According to r²SCAN, the Y-Mg-Zn compound Y5MgZn4 (space group P4/mmm) has a volume of 23.7 Å³ per atom.
At the r2SCAN+U level, lithium iron indium oxide (Li2FeInO4) (space group I-4m2) shows a volume of 10.0 Å³ per atom.
According to r2SCAN+U, magnesium titanium vanadium oxide (MgTi3V5O16) (space group P1) has a volume of 11.0 Å³ per atom.
At the PET-OMat-S (machine-learned potential) level, AgNaAl2Te4 (space group I-4) shows a shear modulus (Hill average) of 8.62 GPa, a Young's modulus (Hill average) of 23.78 GPa, an elastic constant C11 of 45.60 GPa, an elastic constant C12 of 27.51 GPa, an elastic constant C13 of 28.90 GPa and an elastic constant C33 of 35.07 GPa.
At the r²SCAN level, molybdenum platinum germanide (Mo6PtGe) (space group Pm-3) shows a shear modulus of 120 GPa, a Young's modulus of 313 GPa, a Poisson ratio of 0.31, a density of 11.5 g/cm³, a hydrostatic bulk modulus of 269 GPa and a universal anisotropy index of 0.60.
At the r2SCAN+rVV10 with HSE06 band edges level, La on K's site in KLaTe2 (space group R-3m) (in the growth that favours it most) (remark: further charges may be stable) shows a formation energy with Fermi level at valence band top (charge +2) of -3.12 eV.
According to r²SCAN, Ca3Hf2Te7 (space group I4/mmm) has a volume of 34.1 Å³ per atom.
At the HSE06 level, perovskite RbUO3 shows an electronic permittivity of 4.26, a refractive index of 2.06, a birefringence of 0.000, a reflectance below the gap of 0.121 and an electronic polarisability of 10.1 Å³ per formula unit.
At the HSE06 level, a B interstitial defect in amorphous yttrium-oxygen (40 at.% Y and 60 at.% O) (mean over sites) (remark: this method failed its lab check; a learned potential made the glass) shows a transition level above valence band (+3/+1) of 3.92 eV and a transition level below conduction band (+3/+1) of 1.28 eV.
At the Boltzmann equation in the hybrid HSE06 level, HgCdTeSe (space group R3m) (temperature: 300) shows a mean width of the phonons, as a share of their frequency, at 300 K by the Boltzmann equation in HSE06 of 5.19 % and a share of the lattice thermal conductivity that is tunnelling between modes at 300 K by the Boltzmann equation in HSE06 of 3.72 %.
At the HSE06 level, Sn2HfSiO8 (space group Imm2) shows a calculated smallest direct gap of 3.849 eV and a hole mass (harmonic mean over directions) of 1.518 m_e.
At the PBEsol level, the Ho-Au-Al compound HoAu3Al7 (space group R-3c) shows a bulk modulus of 115 GPa.
At the HSE06 level, TiSiO4 (space group Cmmm) shows a calculated band gap of 2.67 eV.
According to r2SCAN+U shifted to the HSE06 gap, strontium molybdenum oxide (SrMoO3) (space group C2/m) has a refractive index at long wavelengths of 2.86, an electronic permittivity of 8.20, a birefringence at long wavelengths of 1.236, a birefringence at 589 nm of 1.978 and an onset of direct absorption at 1 per μm of 1.28 eV.
At the r²SCAN level, Sc2ZrZn5 (space group I4/mmm) shows a mean Bader charge (Sc) of 1.39 e, a mean Bader charge (Zr) of 1.27 e and a mean Bader charge (Zn) of -0.81 e.
At the PBE0 level, Ga on Zr's site next to N on O's site in monoclinic ZrO2 (space group P21/c) shows a binding energy (positive if they attract) (Ga_Zr(-1) + N_O(+5) → Ga_Zr–N_O(+4)) of 2.67 eV, a binding energy (positive if they attract) (Ga_Zr(-1) + N_O(+4) → Ga_Zr–N_O(+3)) of 2.64 eV and a binding energy (positive if they attract) (Ga_Zr(-1) + N_O(-1) → Ga_Zr–N_O(-2)) of -0.04 eV.
At the r2SCAN+rVV10 level, calcium beryllium silicide (CaBeSi) (space group P-6m2) shows a volume of 18.9 Å³ per atom.
At the HSE06 level, F on Te's site in Cu2Al2Te3S (space group C2) (site 2a at 0 0.73 0) shows a transition level above valence band (+1/-1) of 1.19 eV and a transition level below conduction band (+1/-1) of 0.87 eV.
According to r²SCAN, the 193Ir Mössbauer spectrum of La3IrPt2 (space group C2/m) has a mean isomer shift against Ir metal of 2.30 mm/s.
At the r2SCAN with HSE06 band edges level, P on Ga's site in CuAu-ordered InGaP2 (space group P-4m2) shows a unpaired electrons (charge +2) of 0.00, a unpaired electrons (charge +1) of 1, a unpaired electrons (charge 0) of 0.00 and a unpaired electrons (charge -1) of 1.
According to r2SCAN+rVV10, C7H6CuIN4 (space group C2) has an electron density of states mass of 14 m_e, an effective density of conduction states at 300 K of 1.2e+21 per cm³, a distance to the next conduction band of 0.01 eV, a hole mass of 10 m_e, a hole density of states mass of 8.2 m_e and an effective density of valence states at 300 K of 5.9e+20 per cm³.
According to mTASK, a substitutional Re impurity at the Si site in Zn2SiO4 phase II (1 in 4) has a calculated widest gap near the Fermi level of 3.246 eV and a calculated gap between filled and empty levels of 0.497 eV. In the lab, undoped Zn2SiO4 (willemite, R-3) shows a band gap of 5.4 eV.
According to HISS, Sr2SbSnP (space group P2_1/m) (on the lattice of Sr2SbSnAs) has a calculated band gap of 0.92 eV.
According to r2SCAN+U, calcium cobalt oxide (CaCo12O19) (space group P6_3/mmc) has a mean Bader basin volume (Ca) of 11.9 Å³, a mean Bader basin volume (Co) of 7.7 Å³ and a mean Bader basin volume (O) of 10.1 Å³.
At the r2SCAN+U level, usovite-type Ba2CaCuCr2F14 shows a nearest neighbours (Cu–F) of 1.87 Å, a nearest neighbours (Cr–F) of 1.89 Å, a nearest neighbours (Ca–F) of 2.26 Å and a nearest neighbours (Ba–F) of 2.66 Å.
At the r²SCAN level, CsCl-type ScCd shows a volume of 21.8 Å³ per atom.
At the r2SCAN+rVV10 level, rubidium palladium gold chloride (RbPdAuCl6) (space group Cm) shows a field gradient Vzz (Rb) of -1.24 ×10²¹ V/m², a field gradient's asymmetry (Rb) of 0.75, a quadrupole coupling size (Rb) of 4.01 MHz and a highest NQR line (Rb) of 2.19 MHz.
At the r2SCAN+rVV10 level, Ni2Ge (100) [Pnma] on a KLaO2 (10-14) [R-3m] substrate shows a shortest distance across of 1.92 Å and an interface dipole of 2.50 eV.
According to r2SCAN+rVV10, C12H14BiBr5N2 (space group P21) has an energy above hull of 163 meV/atom, a cohesive energy of 4.46 eV/atom, a density of 2.80 g/cm³ and a formation energy with spin-orbit coupling of -0.190 eV/atom.
According to r²SCAN, Zr3Au2Al (space group P4/mmm) (remark: metallic, and in good metals electrons carry most of the heat) has a bulk over shear modulus of 2.85, a longitudinal sound speed of 4.33 km/s, a transverse sound speed of 2.12 km/s, a mean sound speed of 2.38 km/s, a Debye temperature of 264 K and a minimum lattice thermal conductivity of 0.66 W/(m K).
At the HSE06 level, (NO2)Cu2F5 (space group C2/c) shows a mean altermagnetic splitting in HSE06 of 0.071 eV.
At the r2SCAN+rVV10 level, lanthanum silver arsenide (La2AgAs) (space group Cmcm) shows a volume of 29.8 Å³ per atom.